Simulation summary

* Sm(IO3)3 [P21/c]: r2SCAN mh at 4° to [001] 2.2 m₀, effective hole mass parallel to b 7.2 m₀, valence-band hole effective mass at an angle of 4° to the reciprocal axis a* 7.4 m₀
* La3MgAlS7 [P63], electrons: r2SCAN + SOC 300 K Seebeck coefficient when doped to 1e+18 carriers per cubic centimeter -546 μV K⁻¹, 300 K Seebeck coefficient when doped to 1e+19 carriers per cubic centimeter -349 μV K⁻¹, 300 K Seebeck coefficient when doped to 1e+20 carriers per cubic centimeter -163 μV K⁻¹, 300 K Seebeck coefficient when doped to 1e+21 carriers per cubic centimeter -21 μV K⁻¹
* orthorhombic Al₂PSb [Pmc2₁], uniaxial ε_[001] = +2.4%, ε⊥ = 0: PBEsol (remark: doubtful) orientationally averaged electronic relative permittivity εr,∞ 10.55, n∞ (orientational average) 3.248
* orthorhombic Sc₃MoC₄ [Immm]: r2SCAN magnetic ordering temperature in the mean-field approximation 95 K, bandwidth of spin-wave excitations 98 meV
* orthorhombic VFePt [Cmcm]: r2SCAN + SOC anisotropy constant K 7.81 MJ/m³, anisotropy energy E_ani 1.0 meV per magnetic atom
* orthorhombic YPt₅Ge₂ [Immm]: r2SCAN density of states at the Fermi energy including spin-orbit interaction 0.52 per eV per atom
* cubic Mo₃Cu [Pm3̄n]: EAM (force field) (remark: without LO-TO splitting) highest Γ-point phonon frequency 350 1/cm
* Rb2As2Se3S [P1]: r2SCAN+rVV10 electric field gradient Vzz at S 16.4 ×10²¹ V/m², quadrupole asymmetry parameter for sulfur 0.14, absolute value of eQV_zz/h at the sulfur nucleus 27.6 MHz, highest ν_NQR(S) 13.8 MHz
* rhombohedral Ag₂PuI₆ [R3]: r2SCAN+rVV10 volume per atom 35.9 Å³ per atom
* triclinic C₈H₁₀Br₃Cu₂NO₂ [P1̄]: r2SCAN+rVV10 second-order elastic constant C11 45.1 GPa, second-order elastic constant C12 13.4 GPa, second-order elastic constant C13 11.4 GPa, second-order elastic constant C22 17.2 GPa, second-order elastic constant C23 15.2 GPa, second-order elastic constant C33 19.2 GPa
* hexagonal lanthanum sesquioxide, diffusion of interstitial tin, q=+4: r2SCAN 2D migration barrier in the (0 0 1) plane 1.43 eV, upper bound for the barrier height of long-range 3-D migration 2.84 eV
* monoclinic zirconium(IV) selenide (ZrSe₂) [P2₁/m], absolute temperature 300 K: r2SCAN median free path of the heat carriers 32 nm, median vg of heat-carrying phonons 2.3 km s⁻¹, thermal-conductivity-weighted median phonon lifetime 13 ps
* monoclinic SrAg₂SnF₈ [P2/m]: r2SCAN shifted to the HSE06 gap principal refractive index at 589 nm (38° from a) 1.56, refractive index n along [010] at λ = 589 nm 1.57, refractive index at 589 nm at 44° to the c axis 1.58
* ReW on top of a-HfO₂: r2SCAN with HSE06 band edges (remark: a learned potential made the glass; doubtful) Schottky barrier to the valence band 3.96 eV
* Cu₃Au (111)/corundum-structured Al₂O₃ (0001) interface: r2SCAN+rVV10 (remark: this method failed a lab check: a work of adhesion's change between two substrates) interfacial work of separation 1.25 J/m², effective work of adhesion min(W_sep, 2γ_metal) 1.25 J/m², wetting angle θ 104 deg
* tetragonal dicalcium manganate (Ca₂MnO₄) [I4/mmm]: r2SCAN+U energy above the convex hull 7 meV/atom, theoretical density 4.11 g/cm³ [experiment: density 4.067 g/cm³ (K2NiF4 type, powder, 298 K, from measured lattice constants, X-ray density)]
* orthorhombic Zr₄InC₂ [Cmcm]: r2SCAN modulus of rigidity 92.8 GPa, Young modulus 231 GPa
* trigonal MgZn₂N₂ [P3̄m1], Fe_Mg defect, in equilibrium with the competing phases the host would decompose into: r2SCAN with HSE06 band edges (remark: further charges may be stable) defect formation energy at mid-gap 0.98 eV
* orthorhombic CaCoRu₂B₂ [Cmmm]: r2SCAN free-carrier plasma frequency 3.29 eV, root-mean-square Fermi velocity 3.30 ×10⁵ m/s, electrical resistivity times electron MFP 17.2 ×10⁻¹⁶ Ω m², minimum unscreened plasma frequency 2.91 eV, maximum Drude plasma frequency 3.47 eV, product of bulk resistivity and mean free path (ρ0λ) along the optimal axis 15.0 ×10⁻¹⁶ Ω m²
* Fm-3m Al(110) on Cm AlGa3N4(010) [wurtzite (11-20)]: r2SCAN+rVV10 minimum distance across the interface d_min 1.87 Å, interface dipole Δ -0.0604 eV
* NiAs-type niobium(II) sulfide, (101̄0) surface plane, 16.9 Å slab: r2SCAN+D3(BJ)-ATM surface energy per unit area 1.12 J/m²
* Aurivillius-phase strontium bismuth tantalum oxide [Cmc2₁], Li_Sr defect: r2SCAN with HSE06 band edges number of unpaired electrons (q = +1) 0.00, number of unpaired electrons (q = 0) 1, number of unpaired electrons (q = -1) 0.00
* MgCr4Se8 [F-43m], at 600 K: r2SCAN cutoff frequency for 50% of the phonon heat transport in 100 nm grains 41 1/cm, cutoff frequency for 90% of the phonon heat transport in 100 nm grains 100 1/cm
* bixbyite-type diiron trioxide, absolute temperature 600 K: r2SCAN+U median free path of the heat carriers 30 nm, median vg of heat-carrying phonons 3.9 km s⁻¹, thermal-conductivity-weighted median phonon lifetime 5.3 ps
* Ni2Si [P-62m], (10-10) surface, 16.6 Å film: HSE03 calculated bandgap 0.00 eV [experiment: bulk Ni2Si (Pnma): band gap 0 eV (metallic, no gap)]
* hexagonal dihafnium sulfide (Hf₂S) [P6₃/mmc], uniaxial ε_[112̄0] = +2.4%, ε⊥ = 0: PBEsol wavenumber of the lowest-lying optical phonon at the Brillouin zone centre (negative if imaginary) 73.91 1/cm
* ScPd2Ga4 [R-3m], +2% uniaxial strain along [11-20]: TASK D(E) averaged from about 0.2 eV below to about 0.2 eV above EF 0.291 states/eV per atom
* RhGe2 [I4/mcm]: PBEsol (remark: without LO-TO splitting) highest Γ-point phonon frequency 282 1/cm
* triclinic CdGe₂O₅ [P1̄]: r2SCAN modulus of rigidity 64.2 GPa, Young modulus 167 GPa, transverse contraction ratio 0.30, theoretical density 6.24 g/cm³, hydrostatic bulk modulus 122 GPa, A^U 1.7
* rhombohedral Sr₃MgPtO₆ [R3̄c], Mg_Pt defect: r2SCAN with HSE06 band edges (remark: further charges may be stable) zero-phonon transition energy for electron capture by the q = -1 defect 3.36 eV, relaxation energy E_rel (electron capture, initial charge -1) 1.15 eV, avg. phonon energy (e⁻ capture at q = -1) 54 meV, lower bound to the Huang-Rhys S factor for electron capture at a centre in charge state -1 21.3, classical barrier height Eb for radiationless electron capture at defect charge -1 1.07 eV, vertical emission energy for radiative electron capture by the -1 state 2.22 eV
* C9H3N3 [C2/c]: HSE06 calculated bandgap 4.11 eV
* KBrCl [C2/m]: r2SCAN+rVV10 shifted to the HSE06 gap zero-frequency electronic refractive index 1.85, optical dielectric constant 3.40, index of refraction at 589 nm 1.95, birefringence Δn at long wavelengths 0.783, Δn at 589 nm 1.000, direct-transition absorption onset at α = 1 × 10⁴ cm⁻¹ 3.74 eV